Calculated properties

We ran r2SCAN on LiSrAs (P4/nmm) and found that its κ_l,avg (300 K) is 5.235 W/m-K, its basal-plane (⊥ c) lattice thermal conductivity at T = 300 K is 5.880 W/m-K, its c-axis lattice thermal conductivity at 300 K is 3.947 W/m-K and its κ_l,avg (300 K, no isotope scattering) is 5.389 W/m-K. We ran PET-MAD-S 1.6+D3(BJ) (machine-learned potential) on CuAlS2 (copper aluminum sulfide) (P-4m2) (at 3 gigapascals) and found that its κ_l,avg (300 K) is 8.420 W/m-K, its basal-plane (⊥ c) lattice thermal conductivity at T = 300 K is 9.447 W/m-K, its c-axis lattice thermal conductivity at 300 K is 6.366 W/m-K and its κ_l,avg (300 K, no isotope scattering) is 8.491 W/m-K. When SnMgSe2 (R-3m) is calculated with PET-OMAD-S (machine-learned potential), the κ_l,avg (300 K) is 1.984 W/m-K, the basal-plane (⊥ c) lattice thermal conductivity at T = 300 K is 1.842 W/m-K, the c-axis lattice thermal conductivity at 300 K is 2.268 W/m-K and the κ_l,avg (300 K, no isotope scattering) is 2.010 W/m-K.